Calculated properties

compound & space group & method & result \\
\hline
BaSn & Cmcm & PBE+D3 & volume of the conventional unit cell 313.5 Å³; number of formula units Z 4; volume per atom 39.18 Å³ \\
Na$_{2}$AgCl$_{3}$ & P$\bar{3}$m1 & r2SCAN+rVV10 & cell volume 255.6 Å³; number of formula units Z 2 \\
Cu$_{3}$W$_{2}$O$_{9}$ & Pnma & r2SCAN+U & unit cell volume (56 atoms) 782.3 Å³ \\
MgCu2-type SrAl$_{2}$ & - & PBEsol & unit cell volume 550.7 Å³; number of formula units Z 8 \\